Simulation summary

Y5Mg4Al4 [I4/m] by DFT-r2SCAN → lightness (L*) 77, colour parameter a* 1, CIELAB b* (+ yellow, − blue) 1, C*_ab 2
Y4Mg [R-3m] by DFT-r2SCAN → lightness (L*) 80, colour parameter a* -1, CIELAB b* (+ yellow, − blue) 4, C*_ab 4